r2SCAN run on Y2Cr4Al3C3 (C2/c) finished: band centre from the Fermi level (filled shells, C 2p) = -3.79 eV
r2SCAN run on Cu2MgAsSe4 (I-42m) finished: band centre from the Fermi level (filled shells, Se 4p) = -3.64 eV